Calculated properties

| Crystal | Space group | Theory | Result |
|---|---|---|---|
| orthorhombic Ta₇B₄C₄ | Immm | r2SCAN | total magnetic moment 0.00 μB per formula unit |
| WO3 | I-42d | r2SCAN | magnetic moment per formula unit 0.00 μB |
| Ca12BiFe4Al3Zr8Si4O48 | C2 | r2SCAN+U | net magnetic moment 0.00 μB per formula unit |
| monoclinic Cr₃O₂ | C2/m | r2SCAN+U | total spin moment 0.00 μB/formula unit |